Computed values

Crystal	Symmetry	Theory	Mean electron effective mass [m_e]
LaIn₂SbTe₆	Pm, No. 6	SCAN+rVV10	0.24